Calculated properties

compound & symmetry & system & theory & remark & result \\
\hline
MnNbO₃ & No. 2 & - & r2SCAN+U and HSE06 & - & highest longitudinal-optic (LO) polar mode frequency 757 cm⁻¹ \\
NbHf5C6 & P-3m1 & - & PET-OMAD-S (machine-learned potential) & - & elastic stiffness coefficient c44 192.0 GPa; Poisson's ratio (Voigt–Reuss–Hill average) 0.219; longitudinal wave velocity of the polycrystalline aggregate 6.125 km s⁻¹; aggregate shear-wave velocity VS 3.675 km s⁻¹; elastic Debye temperature θD 528.5 K \\
Cu₂BeSiSe₄ & No. 121 & aluminum substitutional on silicon, in the growth regime where the defect forms most readily & r2SCAN with HSE06 band edges & - & charge-state 0 formation energy (EF at the VB maximum) 0.52 eV; charge-state -1 formation energy (EF at the VB maximum) 0.60 eV \\
scandium sesquisulfide & No. 70 & nitrogen substitutional on sulfur, Wyckoff position 32h (0.12, 0.37, 0.21), at the chemical potential limit most favourable to the defect & r2SCAN with HSE06 band edges & - & charge-state +1 formation energy (EF at the VB maximum) 2.20 eV; charge-state -1 formation energy (EF at the VB maximum) 2.61 eV \\
Ca2RuN3 & Cmce & - & HSE06 & - & magnitude of the largest Ru magnetic moment within atomic spheres 0.45 μ_B; magnitude of the largest N magnetic moment within atomic spheres 0.16 μ_B \\
copper metavanadate & No. 2 & - & r²SCAN & - & lowest Γ-point phonon frequency excluding acoustic modes (imaginary reported as negative) 104.0 cm⁻¹ \\
LuZrCdTl5 & Pmmm & - & r²SCAN & - & magnetization M 0.00 μ_B/atom \\
Rb₄LiF₆ & No. 9 & - & r²SCAN & - & E_above_hull 81 meV/atom; atomisation energy per atom 3.51 eV per atom; mass density 3.25 g/cm^3 \\
amorphous Sn55In24Hf14Zn7 oxide & - & - & r2SCAN+rVV10 & a learned potential made the glass & ρ 6.930 g/cm^3; Young's modulus of elasticity 121.696 GPa; mean number of nearest neighbours around a cation 5.813; average bond length 2.089 Å; formation energy E_f -2.033 eV per atom \\
Sn₂Nb₂O₇ & No. 12 & electrons & r2SCAN + spin-orbit coupling & - & S (900 K, doping 1e+18 cm⁻³) -800 μV/K; S (900 K, doping 1e+19 cm⁻³) -602 μV/K; S (900 K, doping 1e+20 cm⁻³) -404 μV/K; S (900 K, doping 1e+21 cm⁻³) -213 μV/K \\
Cu5Si3 & Pbam & - & r2SCAN, from the Fermi surface & - & directionally averaged Drude plasma energy 6.36 eV \\
calcium zirconium oxide & No. 63 & electrons & HSE06 + spin-orbit coupling & - & S (900 K, doping 1e+18 cm⁻³) -616 μV/K; S (900 K, doping 1e+19 cm⁻³) -419 μV/K; S (900 K, doping 1e+20 cm⁻³) -230 μV/K; S (900 K, doping 1e+21 cm⁻³) -99 μV/K \\